DFT results

[LAK] palladium monoselenide (PdSe) in P42/mbc: unit cell volume = 1029 Å³, number of formula units Z = 24, volume per atom = 21.44 Å³
[r2SCAN+U] Li2MnVO4 in P2/m: unit cell volume = 74.40 Å³, number of atoms in the cell = 8, volume per atom = 9.300 Å³
[optB86b-vdW] rock-salt titanium(IV) carbide: unit cell volume = 80.40 Å³, number of atoms in the cell = 8
[PET-OMat-S (machine-learned potential)] ZrTiSiGe in Pmm2: unit cell volume = 137.8 Å³, number of formula units Z = 2
[HISS] Ta2GaB in Cm: unit cell volume (8 atoms) = 117.8 Å³
[PET-MAD-S 1.6+D3(BJ) (machine-learned potential)] C4Br4S3 in P-1: unit cell volume (Z = 2) = 501.7 Å³
[rVV10] Hf5ZrS3 in R3: unit cell volume (hexagonal axes) = 540.3 Å³, number of atoms in the cell = 27, volume per atom = 20.01 Å³
[r2SCAN meta-GGA] Pb3Mn5S8 in P3m1 (remark: not the ground state): unit cell volume = 420.8 Å³, number of atoms in the cell = 16, volume per atom = 26.30 Å³
[r2SCAN+rVV10] Nd3N2SeBr in Pnma: unit cell volume = 681.2 Å³, number of atoms in the cell = 28, volume per atom = 24.33 Å³
[r2SCAN meta-GGA] LaRhAs in I41md: unit cell volume (12 atoms) = 264.4 Å³
[MACE-MPA-0+D3(BJ) (machine-learned potential)] rock-salt cadmium monosulfide: unit cell volume (Z = 4) = 160.4 Å³
[r2SCAN meta-GGA] HfTaMn4 in F-43m: unit cell volume (24 atoms) = 345.1 Å³